DFT results

formula & symmetry & case & method & remark & result \\
\hline
Fe4Ta3Ti & No. 123 & - & DFT-r2SCAN & - & μ_0M_s 0.31 T; spin polarisation at the Fermi level 63 % \\
Na2Co(HPO3)2 & P212121 & - & r²SCAN+U shifted to the HSE06 gap & - & index of refraction for a-polarized light (589 nm) 1.63; refractive index at 589 nm for light polarized along b 1.63; n_c(589 nm) 1.62 \\
CeH2I3 & No. 2 & - & r²SCAN+rVV10 & - & volume per atom 36 Å^3/atom \\
ordered Sn0.125Ge0.125Si0.75 & No. 111 & - & DFT-PBEsol & without LO-TO splitting & highest optical phonon frequency at Γ 464 cm-1 \\
CePu2Rb3Te6 & No. 12 & - & r²SCAN+rVV10 & - & Rb 4p electron count per atom (filled states) 6.0; occupied Rb 4p band centre relative to the VBM -11.61 eV; Ce 5d electron count per atom (filled states) 1.8; Ce 4f electron count per atom (filled states) 1.2; occupied Ce 4f band centre relative to the VBM -0.14 eV; Pu 6d electron count per atom (filled states) 2.0 \\
P2Sr & No. 14 & N_P, 4e Wyckoff site, (x, y, z) = (0.29, 0.63, 0.93) & r²SCAN with HSE06 band edges & - & ZPL energy for hole capture by the -2 charge state 1.11 eV; Franck–Condon shift for hole capture at charge -2 0.48 eV; mean phonon energy of the q → q + 1 hole-capture transition with q = -2 24 meV; lower limit of the Huang-Rhys parameter for hole capture at q = -2 19.5; crossing-point barrier for nonradiative multiphonon hole capture by the center in charge state -2 0.21 eV; peak photon energy emitted if hole capture by the -2 charge state is radiative 0.64 eV \\
thorium digermanide & No. 63 & - & DFT-r2SCAN & - & average energy of a set of vacancies 1.71 eV \\
SbAsF8 & P21/m & - & r²SCAN+rVV10 & - & hydrostatic pressure coefficient of the energy gap -154 meV/GPa; computed bandgap volume deformation potential α_V 2.69 eV; computed a_V (lowest direct gap) 2.12 eV; B 17.4 GPa \\
AlPtSc & No. 62 & - & DFT-r2SCAN & - & interband ε_2 at 0.5 eV 45; interband ε_2 at 0.75 eV 53; interband ε_2 at 1 eV 43; interband ε_2 at 1.25 eV 26; interband ε_2 at 1.5 eV 21; interband ε_2 at 2 eV 16 \\
Fr2Se4U & No. 139 & - & r²SCAN+rVV10 & - & hull distance 22 meV atom⁻¹; theoretical density 6.23 g cm⁻³; formation energy E_f calculated with spin–orbit coupling (SOC) -1.353 eV per atom \\
MoPtRh2 & No. 40 & - & DFT-r2SCAN & - & unscreened Drude plasma frequency ħω_p 3.40 eV; smallest eigenvalue of the unscreened plasma frequency tensor 2.88 eV; percentage of solar radiation absorbed by an opaque slab 33 %; luminous transmittance T_lum for a 10 nm thin film 7 %; hyperbolic spectral bandwidth Δ(ħω) 0.00 eV; mean ε2 over 800–2500 nm (interband only, no Drude term) 59 \\
CaIn2O8Si2 & No. 14 & - & DFT-r2SCAN & - & shortest Si–O distance 1.62 Å; shortest In–O distance 2.05 Å; shortest Ca–O distance 2.35 Å \\
a-Si0.73Y0.27O0.782N0.722 & - & - & r²SCAN+rVV10 & a learned potential made the glass & vibrational specific heat (harmonic, T = 100 K) 0.194 J/g·K; vibrational specific heat (harmonic, T = 150 K) 0.315 J/g·K; vibrational specific heat (harmonic, T = 200 K) 0.420 J/g·K; vibrational specific heat (harmonic, T = 250 K) 0.507 J/g·K; vibrational specific heat (harmonic, T = 300 K) 0.579 J/g·K; vibrational specific heat (harmonic, T = 400 K) 0.684 J/g·K \\
Bi2BrNdO4 & No. 123 & T/K = 300 & DFT-r2SCAN & - & phonon frequency below which 50% of the heat is carried 55 cm-1; phonon frequency below which 90% of the heat is carried 257 cm-1 \\
F6GaK2Li & No. 225 & fixed K2LiAlF6 cell & HSE06+BSE & - & E_B of the lowest-lying direct exciton 2.204 eV; energy of the first bright exciton 7.576 eV; real part of the complex refractive index at 589 nm with excitonic effects 1.530 \\
Ge3S2SeY6 & No. 12 & - & DFT-r2SCAN & - & volume-normalized absorption cross section of a small nanosphere in water (400–700 nm) 16 μm²/μm³; volume-normalized absorption cross section of a small nanosphere in water (700–1350 nm) 6.9 μm²/μm³ \\
ordered Mg0.5Hg0.5SiP2 & No. 82 & - & PET-OMAD-S (machine-learned potential) & - & c44 46.14 GPa; polycrystalline Poisson's ratio ν (Hill average) 0.310; polycrystalline longitudinal sound velocity 5.560 km/s; polycrystalline shear wave velocity 2.917 km/s; Debye characteristic temperature from elastic data 353.5 K \\
Hf2Sb & No. 12 & - & DFT-r2SCAN & - & bulk elastic modulus 113 GPa \\
Ni3Sb2Te2 & No. 8 & start: PBEsol & G0W0 from PBEsol & - & τ_e at 2 eV (G₀W₀, PBEsol starting point) 6.4 fs; electron inelastic mean free path at 2 eV (G0W0 on top of PBEsol) 4.6 nm; hole lifetime at 2 eV (G0W0 on PBEsol) 4.6 fs; hole inelastic mean free path at 2 eV (G0W0 on top of PBEsol) 0.4 nm; electron inelastic mean free path at 5 eV (G0W0 on top of PBEsol) 2.18 nm \\
In2F3 & C2/m & - & r²SCAN + SOC & - & intrinsic thermopower at 600 K -187 μV/K; intrinsic thermopower at 900 K -135 μV/K \\
Fe2Ir5V & No. 42 & - & DFT-r2SCAN & - & total magnetic moment per atom 0.0 μB per atom \\
CsCl-type AlPd & - & Sn_Pd, 12.5% Sn doping & rev-vdW-DF2 & - & density of states within about 0.4 eV of the Fermi energy 0.248 states/eV per atom \\
Ti3Ni5P4 & Pm & - & DFT-r2SCAN & - & bare plasma frequency ω_pl 1.55 eV; RMS Fermi velocity 1.51 ×10⁵ m/s; bulk resistivity × electron mean free path 34.7 ×10⁻¹⁶ Ω m²; minimum plasma frequency 1.43 eV; maximum plasma energy ħω_p 1.72 eV; ρ × λ (best axis) 29.6 ×10⁻¹⁶ Ω m² \\
K2PZn & No. 166 & - & DFT-r2SCAN & - & modulus of rigidity 5 GPa; Young's modulus E 14 GPa \\
cuprous oxide & No. 224 & As hopping between interstitial positions, cuprite, charge state -1 & DFT-HSE06 & The lowest form's or the saddle's largest moves, in the smaller cell and then in HSE06, add up to over 0.8 Å, so HSE06's value is less sure & E_mig for 3D diffusion 0.93 eV \\
K2Cd(SeO4)2·2H2O & No. 2 & - & r²SCAN + SOC & - & energy separation of the spin-split valence bands 0.00 meV; VB spin-splitting coefficient α 0.00 eV Å; conduction-band spin splitting 0.00 meV; linear spin-splitting coefficient of the conduction band 0.00 eV Å \\
Zr2Fe12As7 & Pm & - & DFT-r2SCAN & - & density of states at the Fermi energy 0.44 per eV per atom \\
CeCu2Si2 & I4/mmm & - & DFT-r2SCAN & - & V_zz at the Cu nucleus -1.71 ×10²¹ V/m²; copper electric field gradient (EFG) asymmetry parameter 0.01; size of the Cu NMR quadrupolar coupling C_Q 9.11 MHz; highest Cu NQR frequency 4.56 MHz; V_zz at the Si nucleus 2.15 ×10²¹ V/m²; silicon electric field gradient (EFG) asymmetry parameter 0.00 \\
Li2NaS4Ta & No. 111 & biaxial ε_∥ = +1.5%, (001) plane & DFT-r2SCAN & - & wavenumber of the lowest-lying optical phonon at the Brillouin zone centre (negative if imaginary) 64.94 cm-1; ⟨ε_∞⟩ 2.582; mean long-wavelength refractive index 1.607; birefringence Δn (n_e − n_o) -0.082 \\
ordered Mg0.5Zn0.5Te & No. 115 & - & DFT-r2SCAN & - & wavenumber of the lowest-lying optical phonon at the Brillouin zone centre (negative if imaginary) 44.92 cm-1; ⟨ε_∞⟩ 6.237; mean long-wavelength refractive index 2.497; birefringence Δn (n_e − n_o) -0.049 \\
BrCl4KV & No. 12 & - & r²SCAN+U+rVV10 & - & μ_0M_s 0.060 T \\
Ca2Li3PaSe6 & No. 12 & - & DFT-HSE06 & - & computed minimum vertical gap between the valence and conduction bands 2.91 eV; computed energy gap including spin-orbit interaction 2.74 eV; computed smallest direct gap including spin–orbit coupling (SOC) 2.77 eV \\